LiO8 (space group P-1, triclinic)
functional: rVV10
volume of the conventional unit cell: 92.52 Å³
number of atoms in the cell: 9
volume per atom: 10.28 Å³

LaRuZnB2 (space group I-4m2, tetragonal)
functional: PET-OMat-S (machine-learned potential)
unit cell volume: 151.3 Å³
number of formula units Z: 2